Calculated properties

CaLaTiMoO6 [Pc] was studied in DFT-r2SCAN, where its magnetization M equals 0.00 μ_B/atom.
Within r2SCAN+rVV10, MnKSb [Cmcm, No. 63] is found to have an electron effective mass m* of 1.45 m0.